Compound & Space group & Functional & Remark & Formation energy from the elements [eV/atom] \\
\hline
orthorhombic ordered Sr0.5Ca0.5Pd & Amm2 & r²SCAN & - & -0.6 \\
hexagonal VInO3 & P6_3mc & r2SCAN+U & - & -2.1 \\
orthorhombic CdCu2SiSe2Te2 & Fmm2 & MACE-MPA-0 (machine-learned potential) & - & -0.3 \\
Hf2MoCoIr2Si3 & Amm2 & r2SCAN-L & doubtful: it includes the strain energy of another functional's geometry & -0.8 \\